Simulation summary

[r2SCAN+rVV10 with HSE06 band edges] TlI-type SnS, lithium at the tin position (remark: By its imaginary polar vibration the perfect crystal would distort at 0 K, and these numbers are for the undistorted form): charge-state transition level (0/1−) under the CBM = 0.56 eV
[HSE06] 4H-SiC, arsenic at the silicon position, Wyckoff position 2a (0, 0, 0) (remark: further charges may be stable): charge-state transition level (1+/0) under the CBM = 0.05 eV [experiment: SiC (4H, P63mc): defect level below the conduction band 67 meV (for As, donor, hexagonal site, Hall effect)]
[r2SCAN with HSE06 band edges] CaSrNF in R3m, no. 160, cobalt at the calcium position: charge-state transition level (3+/2+) under the CBM = 2.44 eV, charge-state transition level (2+/1+) referenced to the VBM = 0.71 eV, charge-state transition level (2+/1+) under the CBM = 2.14 eV, charge-state transition level (1+/0) referenced to the VBM = 1.68 eV, charge-state transition level (1+/0) under the CBM = 1.17 eV
[r2SCAN with HSE06 band edges] BaSiO3 in P212121, N on O's site, site 4a at 0.18 0.28 0.54: charge-state transition level (1+/0) under the CBM = 5.60 eV, charge-state transition level (0/1−) referenced to the VBM = 2.35 eV, charge-state transition level (0/1−) under the CBM = 4.02 eV